Calculated properties

Compound	Symmetry	System	Functional	Result
RuPt8	I4/mmm	(301) surface, slab: large	RPBE	RPBE adsorption energy of H -0.33 eV; RPBE adsorption energy of O 0.97 eV; difference in energy of adsorption (H minus O) at the GGA-RPBE level -1.30 eV
B19 MoIr(100)	-	-	RPBE	RPBE adsorption energy of H -0.664 eV
LiFe6Ga6	Immm	(010) surface	RPBE	RPBE adsorption energy of H -0.72 eV; RPBE adsorption energy of N -0.62 eV; difference in energy of adsorption (H minus N) at the GGA-RPBE level -0.09 eV
Fe3PtN(100)	Pm-3m	-	RPBE	RPBE adsorption energy of H -0.38 eV; RPBE adsorption energy of N 0.20 eV; difference in energy of adsorption (H minus N) at the GGA-RPBE level -0.577 eV